First-principles data

r2SCAN gives Mo₈TaV₃ (Cmmm) an interband ε2 (3 eV) of 23 and an interband ε2 (5 eV) of 17. r2SCAN gives Hf2Nb2C3 (C2/m) an interband ε2 (0.5 eV) of 31, an interband ε2 (0.75 eV) of 32, an interband ε2 (1 eV) of 25, an interband ε2 (1.25 eV) of 23, an interband ε2 (1.5 eV) of 22 and an interband ε2 (2 eV) of 16. r2SCAN gives Y2ScAu6 (C2/m) an interband ε2 (0.5 eV) of 72, an interband ε2 (0.75 eV) of 35, an interband ε2 (1 eV) of 29, an interband ε2 (1.25 eV) of 22, an interband ε2 (1.5 eV) of 18 and an interband ε2 (2 eV) of 16. r2SCAN+rVV10 predicts that Ag₃AuBa₂Sb₄ (P4̄m2) has an interband ε2 (3 eV) of 12 and an interband ε2 (5 eV) of 7.4. r2SCAN predicts that Cu8Ga2Si (C2/m) has an interband ε2 (0.5 eV) of 74, an interband ε2 (0.75 eV) of 32, an interband ε2 (1 eV) of 19, an interband ε2 (1.25 eV) of 15, an interband ε2 (1.5 eV) of 12 and an interband ε2 (2 eV) of 11. r2SCAN predicts that AlPt₂Rh (Fmmm) has an interband ε2 (0.5 eV) of 91, an interband ε2 (0.75 eV) of 78, an interband ε2 (1 eV) of 51, an interband ε2 (1.25 eV) of 39, an interband ε2 (1.5 eV) of 32 and an interband ε2 (2 eV) of 28. r2SCAN gives YAlGe (I4/mmm) an interband ε2 (0.5 eV) of 28, an interband ε2 (0.75 eV) of 21, an interband ε2 (1 eV) of 20, an interband ε2 (1.25 eV) of 24, an interband ε2 (1.5 eV) of 29 and an interband ε2 (2 eV) of 19. r2SCAN gives HfNbTa₄ (P3̄m1) an interband ε2 (0.5 eV) of 92, an interband ε2 (0.75 eV) of 26, an interband ε2 (1 eV) of 16, an interband ε2 (1.25 eV) of 12, an interband ε2 (1.5 eV) of 9.2 and an interband ε2 (2 eV) of 5.3.